A random alloy of Ba2Ir0.267Sn0.733O4 (space group I4/mmm) was studied in r2SCAN, where its formation energy equals -2.48 eV per atom.
Cu2BeSnSe4 (space group I-4) (at 600 K) was studied in r2SCAN, where its frequency below which heat is carried (50%) equals 34 cm-1 and its frequency below which heat is carried (90%) equals 60 cm-1.